According to DFT (LDA), AlCuAgTi (space group P4mm) has a computed band gap of 0.00 eV.

At the HSE06@PBE level, ordered CdSe$_{0.5}$Te$_{0.5}$ (space group P3m1) shows a computed band gap of 0.80 eV.

At the DFT-PBEsol level, sodium chloride (space group Fm$\bar{3}$m) (on the lattice of NaBr) shows a computed band gap of 4.46 eV. Experiment gives unstrained NaCl (Fm-3m) a band gap of 9.0 eV.

According to DFT-r2SCAN, Re$_{3}$B$_{2}$C (space group P3m1) has a computed band gap of 0.00 eV.